Calculated properties

Q: What does DFT (r2SCAN) give for SrFeZnGa2 [P4/mmm, no. 123]?
A: The absolute value of the nuclear quadrupole coupling constant of gallium is 65.7 MHz and the highest NQR transition frequency for Ga is 33.2 MHz.

Task: estimate the DFT (r2SCAN) result for the (10-13) facet of GdCo [P6_3/mmc, no. 194].
Answer: surface energy σ 1.37 J m⁻²

Task: estimate the DFT (r2SCAN) result for SrZn2Si2 [P4/nmm, no. 129].
Answer: Drude plasma frequency 4.96 eV, RMS Fermi velocity 10.2 ×10⁵ m/s, ρ0 × λ 22.0 ×10⁻¹⁶ Ω m², lowest plasma frequency ωp 1.72 eV, maximum plasma frequency 5.96 eV and resistivity–mean free path product along the best axis 15.6 ×10⁻¹⁶ Ω m²

Task: estimate the r²SCAN+rVV10 result for La2GaSb4 [P-4m2, no. 115].
Answer: number of electrons in occupied 5d states per La atom 2.2, occupied La 5d band center relative to the Fermi level -2.96 eV, number of electrons in occupied 4f states per La atom 0.2, occupied La 4f band center relative to the Fermi level -1.81 eV, number of electrons in occupied 4s states per Ga atom 1.1 and occupied Ga 4s band center relative to the Fermi level -7.75 eV

Q: What does DFT (r2SCAN) give for SrAu10Ga2 [Fmmm]?
A: The partial DOS of Sr 4d states at EF per eV and Sr atom is 0.23, the partial DOS of Au 5d states at EF per eV and Au atom is 0.074, the partial DOS of Ga 4s states at EF per eV and Ga atom is 0.14 and the partial DOS of Ga 4p states at EF per eV and Ga atom is 0.29.

Task: estimate the DFT (r2SCAN) result for Rb3YNb2O8 [P-3m1, no. 164].
Answer: mh* (ab plane) 4.2 m₀ and hole effective mass along c 3.9 m₀

Task: estimate the r²SCAN+rVV10 with HSE06 band edges result for cubic ZnS(110) with a cubic TiN(100) overlayer (remark: this method failed a lab check: a barrier's change between two metals on one substrate).
Answer: φBn 0.694 eV and φBp 2.71 eV

Q: What does r²SCAN+U give for Mg2HgNi3O6 [R-3m, no. 166]?
A: The formation enthalpy is -1.70 eV/atom.

Q: What does r²SCAN shifted to the HSE06 gap give for gadolinium digermanate (Gd2Ge2O7) [P1, no. 1]?
A: The principal index of refraction at λ = 589 nm with vibration direction 32° from c is 1.90, the refractive index at 589 nm for light polarized at 25° to a is 1.90 and the 589 nm refractive index along an indicatrix axis inclined at 40° to b is 1.92.

Task: estimate the DFT (r2SCAN) result for Fe6Co [R-3m].
Answer: formation enthalpy -0.07 eV/atom

Task: estimate the r²SCAN+rVV10 shifted to the HSE06 gap result for Rb2K2HgAs2 [R-3m].
Answer: refractive index extrapolated to infinite wavelength 2.35, high-frequency relative permittivity 5.52, refractive index at 589 nm 2.96, long-wavelength birefringence 0.686, birefringence at 589 nm 1.196 and absorption threshold for vertical transitions at α = 1 μm⁻¹ 2.10 eV

Q: What does r²SCAN+U+rVV10 give for NiTa2F12 [P-1, no. 2]?
A: The elastic modulus c24 is 1.2 GPa, the elastic modulus c25 is -0.8 GPa, the elastic modulus c26 is 0.7 GPa, the elastic modulus c34 is -1.5 GPa, the elastic modulus c35 is -3.6 GPa and the elastic modulus c36 is 1.4 GPa.

Task: estimate the hybrid DFT (HSE06) result for TiPt2S2Se4 [P3m1] (remark: doubtful: it includes the strain energy of another functional's geometry).
Answer: formation enthalpy -0.75 eV/atom

Q: What does r²SCAN+rVV10 give for C10H14N2O8P2Zn2 [P2_1/c, no. 14]?
A: The formation enthalpy is -0.71 eV/atom.

Q: What does r²SCAN+rVV10 give for C30H32Cl2Cu2N6O2S2 [C2/m, no. 12]?
A: The average Bader volume of Cl is 30.0 Å³.

Task: estimate the DD-r²SCANH with spin-orbit coupling result for BaBiS2F [Aem2, no. 39].
Answer: calculated energy band gap 1.57 eV

Q: What does DFT (r2SCAN) give for Ge3Te4 [Fd-3m, no. 227]?
A: The average volume per atom is 30.8 Å^3/atom.

Q: What does DFT (r2SCAN) give for Ca2Hg [Pnma]?
A: The number of electrons in occupied 5d states per Hg atom is 10 and the occupied Hg 5d band center relative to the Fermi level is -7.60 eV.

Task: estimate the DFT (r2SCAN) result for K5Pr4Si4O16F [I-4, no. 82].
Answer: largest component of the Pockels tensor 0.17 pm/V, max. electro-optic FOM (n³r) 0.95 pm/V and maximum n³r/ε with ε along the applied field 0.10 pm/V

Q: What does HSE06+SOC give for valence-band holes in Mg5CdS6 [C2/m, no. 12]?
A: The thermoelectric power (TEP) at 900 K with doping of 1e+18 per cubic centimetre is 733 μV/K, the thermoelectric power (TEP) at 900 K with doping of 1e+19 per cubic centimetre is 535 μV/K, the thermoelectric power (TEP) at 900 K with doping of 1e+20 per cubic centimetre is 344 μV/K and the thermoelectric power (TEP) at 900 K with doping of 1e+21 per cubic centimetre is 183 μV/K.

Q: What does hybrid DFT (HSE06) give for InGaNBi [Pmn21]?
A: The formation enthalpy is 0.21 eV/atom.

Task: estimate the DFT (r2SCAN) result for Ca2CrPt7P3 [I-4m2].
Answer: density of states at the Fermi energy including spin-orbit interaction 0.40 per eV per atom and binding energy per atom relative to free atoms (SOC included) 5.02 eV/atom

Task: estimate the DFT (r2SCAN) result for Ag5BiF8 [C2/m] (on the lattice of Ag5InF8).
Answer: lowest optical-branch frequency at the BZ center (negative for an imaginary mode) -55.33 1/cm

Task: estimate the r²SCAN+U result for Dy3FeO6 [Cmc2_1, no. 36].
Answer: site-projected moment m(Fe), neglecting 4f moments 3.73 μB

Q: What does DFT (r2SCAN) give for Fe15Ir [Pm-3m]?
A: The average linear CTE at 100 K is 5.9 10⁻⁶/K, the average linear CTE at 200 K is 9.8 10⁻⁶/K, the average linear CTE at room temperature is 11.0 10⁻⁶/K, the average linear CTE at 400 K is 11.5 10⁻⁶/K, the average linear CTE at 500 K is 11.8 10⁻⁶/K and the average linear CTE at 700 K is 12.2 10⁻⁶/K.

Q: What does TPSS give for FrCsBaSrF6 [F-43m, no. 216]?
A: The calculated energy band gap is 6.15 eV.

Task: estimate the PET-MAD-S 1.6 (machine-learned potential) result for HgAl8 [I4/mmm, no. 139].
Answer: bulk modulus B 81 GPa

Task: estimate the DFT (r2SCAN) result for Gd3Ni19B10 [C2/m, no. 12].
Answer: number of electrons in occupied 2p states per B atom 2.7 and occupied B 2p band center relative to the Fermi level -4.58 eV

Task: estimate the PET-OMat-S (machine-learned potential) result for WNi2 [Immm, no. 71].
Answer: lowest optical-branch frequency at the BZ center (negative for an imaginary mode) 144.6 1/cm

Task: estimate the r²SCAN+rVV10 result for NiIn2SnTe [P4/mmm].
Answer: G-modulus 30.9 GPa, Young modulus 80.2 GPa, Poisson's coefficient ν 0.30, density ρ 7.20 g/cm³, bulk modulus 66.0 GPa and universal anisotropic index 0.40

Q: What does DFT (PBEsol) give for the (100) facet of V8N [P4_2/mnm, no. 136] (film 12.9 angstroms in thickness)?
A: The calculated energy band gap is 0.00 eV.

Q: What does hybrid DFT (HSE06) give for the (001) surface of BaZn2Si2O7 [Cmcm] (ending in half a plane of Zn over 2 O, from the bulk band edges)?
A: The conduction band minimum below the vacuum level is 1.97 eV.